Calculated properties

formula & symmetry & lab value & method & density [g/cm³] & energy above competing phases [meV/atom] \\
\hline
beta-CrO$_{2}$H & Pmn2$_{1}$ & CrO2H (bracewellite, Pnma): density = 4.47 g/cm³ (single crystal) & r2SCAN+U+rVV10 & 4.55 & -18 \\